| compound | symmetry | theory | intraband plasma frequency [eV] |
|---|---|---|---|
| monoclinic Ni4SiB | P2_1/m | r2SCAN, from the optical spectrum | 3.40 |
| hexagonal GaHf3N2 | P6_3/mmc | r2SCAN, from the optical spectrum | 3.18 |
| tetragonal Ta4Ag7Al29 | P4/mmm | r2SCAN, from the optical spectrum | 4.62 |
| tetragonal Nb4SiSb2 | I4/mcm | r2SCAN, from the optical spectrum | 3.12 |